r2SCAN gives BaLaIrO6 [P312] a Ba 5d projected DOS at the Fermi level (states/eV per Ba atom) of 0.12, a La 5d projected DOS at the Fermi level (states/eV per La atom) of 0.081, a La 4f projected DOS at the Fermi level (states/eV per La atom) of 0.046, an Ir 5d projected DOS at the Fermi level (states/eV per Ir atom) of 1.74 and an O 2p projected DOS at the Fermi level (states/eV per O atom) of 0.53.